{"compound": "CrTe₃Se₈", "space_group": "P-3m1", "method": "rev-vdW-DF2", "remark": "another spin order may be lower", "total spin moment per formula unit [μB]": 2.05}
{"compound": "tristrontium silicate (Sr₃SiO₅)", "space_group": "P4/ncc", "method": "DFT (r2SCAN)", "total spin moment per formula unit [μB]": 0.00}
{"compound": "CsLaTe₂", "space_group": "R-3m", "method": "r2SCAN+rVV10", "total spin moment per formula unit [μB]": 0.00}
{"compound": "VPBr", "space_group": "P63mc", "method": "DFT-LDA", "total spin moment per formula unit [μB]": 0.19}
{"compound": "NaLiGa₂Te₄", "space_group": "I-4", "method": "DFT (r2SCAN)", "total spin moment per formula unit [μB]": 0.00}
{"compound": "FeSi", "space_group": "Fm-3m", "method": "hybrid DFT (HSE06)", "remark": "not the ground state", "total spin moment per formula unit [μB]": 2.94}
{"compound": "SrBi₃Fe₃TiO₁₂", "space_group": "R3", "method": "BEEF-vdW", "remark": "other calculations of this phase find no net moment", "total spin moment per formula unit [μB]": 14.76}
{"compound": "MoAu3", "space_group": "Pmmn", "method": "DFT-LDA", "remark": "another spin order may be lower", "total spin moment per formula unit [μB]": 0.63}
{"compound": "Ca₃MnSbF₅", "space_group": "P4/nmm", "method": "r2SCAN+U", "total spin moment per formula unit [μB]": 0.00}
{"compound": "SrCoI₄", "space_group": "I4₁/amd", "method": "r2SCAN+U+rVV10", "total spin moment per formula unit [μB]": 0.00}
{"compound": "SrPt₃O₆", "space_group": "Cmmm", "method": "DFT (r2SCAN)", "total spin moment per formula unit [μB]": 0.00}
{"compound": "MnCo₂Al₃", "space_group": "P4/mmm", "method": "hybrid DFT (HSE06)", "remark": "doubtful: the cell isn't fully relaxed; other calculations of this phase find no net moment", "total spin moment per formula unit [μB]": 5.45}
{"compound": "RbSr2PuO5", "space_group": "Immm", "method": "r2SCAN+U", "total spin moment per formula unit [μB]": 0.00}
{"compound": "Sr₂MgIrO₆", "space_group": "I4/m", "method": "r2SCAN+rVV10", "total spin moment per formula unit [μB]": 0.00}
{"compound": "CaFe₂Si₄O₁₂", "space_group": "C2", "method": "optB88-vdW", "remark": "not the ground state", "total spin moment per formula unit [μB]": 10.00}
{"compound": "PdSeS", "space_group": "P2₁/c", "method": "DFT (r2SCAN)", "total spin moment per formula unit [μB]": 0.00}
{"compound": "Si2P2Se", "space_group": "Cc", "method": "DFT (r2SCAN)", "total spin moment per formula unit [μB]": 0.00}
{"compound": "CsMnAcBr₆", "space_group": "P-31c", "method": "r2SCAN+U+rVV10", "total spin moment per formula unit [μB]": 5.00}
{"compound": "Y₂Mn₂Te₅", "space_group": "P6₃/mmc", "method": "r2SCAN+rVV10", "total spin moment per formula unit [μB]": 0.00}
{"compound": "Ag2TeS3", "space_group": "Cc", "method": "DFT (r2SCAN)", "total spin moment per formula unit [μB]": 0.00}
{"compound": "tetragonal germanium arsenide", "method": "r2SCAN+D4", "total spin moment per formula unit [μB]": 0.00}
{"compound": "Mn₂RhBe₃", "space_group": "P6₃/mmc", "method": "DFT (r2SCAN)", "total spin moment per formula unit [μB]": 0.00}
{"compound": "Hf₂Cu₂In", "space_group": "P4/mbm", "method": "DFT (r2SCAN)", "total spin moment per formula unit [μB]": 0.00}
{"compound": "Ti₃Ga₂", "space_group": "I4/mmm", "method": "DFT (r2SCAN)", "total spin moment per formula unit [μB]": 0.00}